Simulation summary

- Gd₃GaO₆ in Cmc2₁, T = 600 K: DFT (r2SCAN) 3rd-order/2nd-order force ratio in percent for thermal displacements with classical statistics 23, percent of heat-carrying phonon scattering due to four-phonon processes 9, off-diagonal contribution to lattice thermal conductivity in percent 19
- Mn₂Fe(CN)₆ in P-31m, T = 300 K: DFT (r2SCAN) 3rd-order/2nd-order force ratio in percent for thermal displacements with classical statistics 16
- spinel MnRh₂O₄, T = 600 K: r2SCAN+U 3rd-order/2nd-order force ratio in percent for thermal displacements with classical statistics 21, percent of heat-carrying phonon scattering due to four-phonon processes 11, off-diagonal contribution to lattice thermal conductivity in percent 2
- CaMnF6 in R-3, at 300 K: r2SCAN+U 3rd-order/2nd-order force ratio in percent for thermal displacements with classical statistics 18, percent of heat-carrying phonon scattering due to four-phonon processes 38, off-diagonal contribution to lattice thermal conductivity in percent 22
- SrAl₂Te₂Se₂ in Cccm, T = 300 K: r2SCAN+rVV10 3rd-order/2nd-order force ratio in percent for thermal displacements with classical statistics 18, percent of heat-carrying phonon scattering due to four-phonon processes 18, off-diagonal contribution to lattice thermal conductivity in percent 10
- CaPdSeO6 in P312, at 300 K: DFT (r2SCAN) 3rd-order/2nd-order force ratio in percent for thermal displacements with classical statistics 12, percent of heat-carrying phonon scattering due to four-phonon processes 4, off-diagonal contribution to lattice thermal conductivity in percent 1
- NiGa₂S₄ in P-3m1, T = 300 K: r2SCAN+rVV10 3rd-order/2nd-order force ratio in percent for thermal displacements with classical statistics 17, percent of heat-carrying phonon scattering due to four-phonon processes 5, off-diagonal contribution to lattice thermal conductivity in percent 0.00
- hcp Re, T = 300 K: DFT (r2SCAN) 3rd-order/2nd-order force ratio in percent for thermal displacements with classical statistics 12, percent of heat-carrying phonon scattering due to four-phonon processes 18, off-diagonal contribution to lattice thermal conductivity in percent 0.00
- Li₂CdGeO₄ in Pmn2₁, T = 300 K: DFT (r2SCAN) 3rd-order/2nd-order force ratio in percent for thermal displacements with classical statistics 18, percent of heat-carrying phonon scattering due to four-phonon processes 6, off-diagonal contribution to lattice thermal conductivity in percent 4
- LaAlSe₂ in Pm, T = 300 K: DFT (r2SCAN) 3rd-order/2nd-order force ratio in percent for thermal displacements with classical statistics 18, percent of heat-carrying phonon scattering due to four-phonon processes 7, off-diagonal contribution to lattice thermal conductivity in percent 1
- InGa3O6 in P-1, at 600 K: DFT (r2SCAN) 3rd-order/2nd-order force ratio in percent for thermal displacements with classical statistics 21, percent of heat-carrying phonon scattering due to four-phonon processes 9, off-diagonal contribution to lattice thermal conductivity in percent 12
- Cu₂BeSnS₄ in I-42m, T = 600 K: DFT (r2SCAN) 3rd-order/2nd-order force ratio in percent for thermal displacements with classical statistics 28, percent of heat-carrying phonon scattering due to four-phonon processes 20, off-diagonal contribution to lattice thermal conductivity in percent 6
- BiSb₃Te₆ in Cm, T = 300 K: r2SCAN+rVV10 3rd-order/2nd-order force ratio in percent for thermal displacements with classical statistics 21, percent of heat-carrying phonon scattering due to four-phonon processes 7, off-diagonal contribution to lattice thermal conductivity in percent 14
- α-Zr(SO₄)₂, T = 300 K: DFT (r2SCAN) 3rd-order/2nd-order force ratio in percent for thermal displacements with classical statistics 13
- SrZn(SeO₄)₂ in R-3, T = 300 K: DFT (r2SCAN) 3rd-order/2nd-order force ratio in percent for thermal displacements with classical statistics 15, percent of heat-carrying phonon scattering due to four-phonon processes 19, off-diagonal contribution to lattice thermal conductivity in percent 33
- zircon-type YbPO₄, T = 300 K: DFT (r2SCAN) 3rd-order/2nd-order force ratio in percent for thermal displacements with classical statistics 13, percent of heat-carrying phonon scattering due to four-phonon processes 7, off-diagonal contribution to lattice thermal conductivity in percent 2
- BaLa2Se4 in Cmcm, at 600 K: r2SCAN+rVV10 3rd-order/2nd-order force ratio in percent for thermal displacements with classical statistics 29, percent of heat-carrying phonon scattering due to four-phonon processes 30, off-diagonal contribution to lattice thermal conductivity in percent 30
- NbS2Cl2 in C2/m, at 300 K: r2SCAN+rVV10 3rd-order/2nd-order force ratio in percent for thermal displacements with classical statistics 15, percent of heat-carrying phonon scattering due to four-phonon processes 6, off-diagonal contribution to lattice thermal conductivity in percent 2
- Ag2ScAlTe4 in I-4, at 300 K: r2SCAN+rVV10 3rd-order/2nd-order force ratio in percent for thermal displacements with classical statistics 24, percent of heat-carrying phonon scattering due to four-phonon processes 31, off-diagonal contribution to lattice thermal conductivity in percent 14
- Sc5Ge4 in Pnma, at 600 K: DFT (r2SCAN) 3rd-order/2nd-order force ratio in percent for thermal displacements with classical statistics 24, percent of heat-carrying phonon scattering due to four-phonon processes 11, off-diagonal contribution to lattice thermal conductivity in percent 27
- CdZnSi2As4 in I-4, at 300 K: DFT (r2SCAN) 3rd-order/2nd-order force ratio in percent for thermal displacements with classical statistics 17, percent of heat-carrying phonon scattering due to four-phonon processes 11, off-diagonal contribution to lattice thermal conductivity in percent 1
- VSb(PO4)2 in P21/m, at 300 K: r2SCAN+U 3rd-order/2nd-order force ratio in percent for thermal displacements with classical statistics 14, percent of heat-carrying phonon scattering due to four-phonon processes 13, off-diagonal contribution to lattice thermal conductivity in percent 9
- 3R graphite (C), T = 600 K: r2SCAN+rVV10 3rd-order/2nd-order force ratio in percent for thermal displacements with classical statistics 11, percent of heat-carrying phonon scattering due to four-phonon processes 9, off-diagonal contribution to lattice thermal conductivity in percent 0.00
- CsDyCdSe₃ in Cmcm, T = 300 K: r2SCAN+rVV10 3rd-order/2nd-order force ratio in percent for thermal displacements with classical statistics 21, percent of heat-carrying phonon scattering due to four-phonon processes 16, off-diagonal contribution to lattice thermal conductivity in percent 6
- RuAsTe in P2₁/c, T = 600 K: DFT (r2SCAN) 3rd-order/2nd-order force ratio in percent for thermal displacements with classical statistics 16, percent of heat-carrying phonon scattering due to four-phonon processes 6, off-diagonal contribution to lattice thermal conductivity in percent 1
- CdBr2 in R-3m, at 300 K: r2SCAN+rVV10 3rd-order/2nd-order force ratio in percent for thermal displacements with classical statistics 25, percent of heat-carrying phonon scattering due to four-phonon processes 12, off-diagonal contribution to lattice thermal conductivity in percent 6
- PdSO3 in P21/m, at 600 K: r2SCAN+rVV10 3rd-order/2nd-order force ratio in percent for thermal displacements with classical statistics 20
- MgUB₂O₇ in Pbcm, T = 600 K: DFT (r2SCAN) 3rd-order/2nd-order force ratio in percent for thermal displacements with classical statistics 20
- CaFe2O4-type SrIn₂O₄, T = 300 K: DFT (r2SCAN) 3rd-order/2nd-order force ratio in percent for thermal displacements with classical statistics 16, percent of heat-carrying phonon scattering due to four-phonon processes 4, off-diagonal contribution to lattice thermal conductivity in percent 6
- Ga₂SeS₂ in Cc, T = 600 K: DFT (r2SCAN) 3rd-order/2nd-order force ratio in percent for thermal displacements with classical statistics 25, percent of heat-carrying phonon scattering due to four-phonon processes 20, off-diagonal contribution to lattice thermal conductivity in percent 5
- MnPS₃ in P-31m, T = 600 K: r2SCAN+rVV10 3rd-order/2nd-order force ratio in percent for thermal displacements with classical statistics 22, percent of heat-carrying phonon scattering due to four-phonon processes 15, off-diagonal contribution to lattice thermal conductivity in percent 10
- Cu₂ZnSiTeS₃ in Cm, T = 300 K: DFT (r2SCAN) 3rd-order/2nd-order force ratio in percent for thermal displacements with classical statistics 20, percent of heat-carrying phonon scattering due to four-phonon processes 13, off-diagonal contribution to lattice thermal conductivity in percent 2